Calculated properties

According to r²SCAN, V5C2 (C2/c) has a unit-cell volume of 296.2 Å³ and a number of formula units Z of 4.
According to PBE+D3(BJ), Mo3 Nb1 S3 Se5 (Pm) has a unit cell volume (12 atoms) of 229.3 Å³.